Simulation summary

With r²SCAN+rVV10, we obtain for R-3m Sb2Te3(0001) on P63mc CdSe(0001)A a work of separation of 0.355 J/m², a shortest distance across of 3.19 Å and an interface dipole of -0.473 eV.

With r²SCAN+rVV10, we obtain for hexagonal NbN(10-11) on top of rhombohedral Bi2Te2Se(0001) (remark: this method failed a lab check: work of separation) a work of separation of 1.51 J/m².

With r²SCAN+rVV10, we obtain for F-43m ZnTe(110) on C2/m SrBi2O4(100), fit 2 a work of separation of 0.252 J/m², a shortest distance across of 1.97 Å and an interface dipole of 1.23 eV.

With r²SCAN+rVV10, we obtain for hexagonal HfB2(10-11) on top of orthorhombic YGe(010) a work of separation of 2.90 J/m², a shortest distance across of 2.29 Å and a contact potential of -0.148 eV.